Calculated properties

Task: estimate the r2SCAN+rVV10 result for NbW2Se2S4 (R3m).
Answer: Nb 4d partial density of states at the Fermi level per eV per Nb atom 0.27, W 5d partial density of states at the Fermi level per eV per W atom 0.034, Se 4p partial density of states at the Fermi level per eV per Se atom 0.050 and S 3p partial density of states at the Fermi level per eV per S atom 0.009